Simulation summary

Task: estimate the r2SCAN meta-GGA result for AgAlGeS4 (I-4) (at 600 K).
Answer: lattice thermal conductivity (a) 1.1 W/(m K), lattice thermal conductivity (b) 1.1 W/(m K) and lattice thermal conductivity (c) 1.2 W/(m K)

Task: estimate the r2SCAN meta-GGA result for AsCsF4 (P2_1).
Answer: elastic constant (C11) 23.4 GPa, elastic constant (C12) 13.1 GPa, elastic constant (C13) 11.5 GPa, elastic constant (C22) 21.3 GPa, elastic constant (C23) 6.8 GPa and elastic constant (C33) 30.5 GPa

Q: What does r2SCAN+rVV10 with HSE06 band edges give for In on Cd's site in MgCd2ZnTe4 (I-4) (site 2b at 0 0 0.5)?
A: The unpaired electrons (charge +1) is 0.00, the unpaired electrons (charge 0) is 1 and the unpaired electrons (charge -1) is 0.00.

Task: estimate the r2SCAN+U result for beta-BaO14P4V2.
Answer: electron mass (at 2° from a) 7.6 m_e

Q: What does r2SCAN meta-GGA give for cubic F2Hg?
A: The net moment is 0.0 μB/atom.

Q: What does SevenNet-0 (machine-learned potential) give for FeMn (C2/m)?
A: The energy of formation is 0.0 eV/atom.

Q: What does r2SCAN+U give for K2NaNpCl6 (P21/c)?
A: The magnetisation is 0.16 T.

Q: What does r2SCAN meta-GGA give for the (111) surface of Ni13Si3 (Im-3m)?
A: The surface energy is 2.0 J/m2.